According to GFN1-xTB (tight binding), ordered Ge0.375Si0.625 (Pm) has a unit cell volume (16 atoms) of 364.6 Å³. At the N12 level, δ-Pd2Al3 (P-3m1) shows a volume of the unit cell of 78.46 Å³ and a number of atoms in the cell of 5. According to PET-MAD-S 1.6 (machine-learned potential), CsCl-type LiAg (Pm-3m) has a cell volume (2 atoms) of 31.21 Å³. At the r2SCAN level, D03 AlCu3 shows a conventional cell volume of 193.5 Å³ and a number of atoms in the cell of 16. At the PBE level, Sr2K5P3 (Fmmm) shows a unit cell volume (40 atoms) of 1373 Å³ and a volume per atom of 34.31 Å³. According to MACE-MPA-0 (machine-learned potential), Cu4InGa3O8 (P-3m1) has a unit-cell volume of 195.8 Å³ and a number of atoms in the cell of 16. According to PET-MAD-S 1.6 (machine-learned potential), Sr3PBr3 (Pm-3m) has a volume of the conventional unit cell of 238.2 Å³ and a number of formula units Z of 1. According to r²SCAN+rVV10, SnURb2Se4 (P2/m) has a volume of the unit cell (Z = 1) of 252.9 Å³ and a volume per atom of 31.61 Å³. According to r2SCAN, GaSr2SbO6 (I4/m) has a cell volume V (20 atoms) of 244.8 Å³ and a volume per atom of 12.24 Å³. According to PET-OMAD-S (machine-learned potential), V2MgO6 (C2/m) has a conventional cell volume (18 atoms) of 236.0 Å³ and a volume per atom of 13.11 Å³. At the r2SCAN level, Ti2MgScN (P4/mmm) shows a volume of the unit cell (Z = 1) of 78.75 Å³. According to PBEsol, BaPd2PSb (P4mm) has a cell volume V of 112.4 Å³ and a number of atoms in the cell of 5. At the PBE level, Y2LuLaO6 (P3m1) shows a cell volume of 141.3 Å³ and a number of atoms in the cell of 10. According to HSEsol, Sc3LaCs4P8S28 (C2) has a unit cell volume (88 atoms) of 2357 Å³. According to r²SCAN+rVV10, W2TeSe3 (Cmce) has a cell volume V of 1059 Å³ and a number of formula units Z of 8. According to r2SCAN, Ga3GeS4 (P3m1) has a unit cell volume of 184.5 Å³ and a number of atoms in the cell of 8. According to MACE-MPA-0+D3(BJ) (machine-learned potential), AgNO3 (R3c) (remark: doubtful: it relaxed to a cell whose proportions differ from the given one's by over 8%) has a unit-cell volume (hexagonal axes, 30 atoms) of 389.5 Å³. According to r2SCAN, Pt4Pd3 (P63/m) has a volume of the conventional unit cell of 212.8 Å³ and a number of formula units Z of 2. At the r2SCAN level, Au2Np (P6/mmm) shows a unit-cell volume of 67.50 Å³ and a number of formula units Z of 1. At the Stillinger-Weber (force field) level, ordered HgS0.5Se0.5 (P-4m2) shows a volume of the unit cell (4 atoms) of 106.3 Å³ and a volume per atom of 26.58 Å³. According to r2SCAN, HgHf2 (I4/mmm) has a unit cell volume of 129.1 Å³ and a number of atoms in the cell of 6. At the SCAN level, SrPb3Se4 (Cmmm) shows a cell volume V (16 atoms) of 475.0 Å³. According to PET-OMat-S+D3(BJ) (machine-learned potential), In7As3PSb3 (P1) has a cell volume of 430.0 Å³, a number of atoms in the cell of 14 and a volume per atom of 30.71 Å³. At the r²SCAN+U level, MnRa2Cl6 (Fm-3m) shows a conventional cell volume (36 atoms) of 973.1 Å³. According to r2SCAN, CaAmO4B (Pnma) has a cell volume V (Z = 4) of 384.2 Å³. At the RPBE level, CdAg2Au (Fm-3m) shows a cell volume V of 309.6 Å³, a number of atoms in the cell of 16 and a volume per atom of 19.35 Å³. At the r2SCAN level, La6YAg5 (Cmmm) shows a cell volume V (24 atoms) of 689.3 Å³. According to r2SCAN, PbZnBa (P63/mmc) has a unit cell volume of 198.2 Å³ and a number of formula units Z of 2. At the rev-vdW-DF2 level, SbBN2 (P-6m2) shows a volume of the conventional unit cell of 62.66 Å³ and a number of formula units Z of 1. According to r²SCAN+rVV10, Ba3SbO (Pm-3m) has a unit cell volume (5 atoms) of 154.9 Å³ and a volume per atom of 30.98 Å³. According to TM, CuPdHf4 (P4/mmm) has a volume of the unit cell of 111.3 Å³ and a number of atoms in the cell of 6. At the r2SCAN level, Rh2SrO4 (Pmmn) shows a volume of the conventional unit cell (28 atoms) of 374.6 Å³.